DFT results

DFT (r2SCAN) gives CrCo3As4 [Pm] an atomic volume of 14.1 Å³ per atom.
DFT (PBEsol) gives AgLi2AsS4 [I-42m] an atomic volume of 20.3 Å³ per atom.
DFT (r2SCAN) gives Sc6AsSe3 [P21/m] an atomic volume of 21.5 Å³ per atom.
BEEF-vdW predicts that PbTiSe [P4/nmm] has an atomic volume of 22.9 Å³ per atom.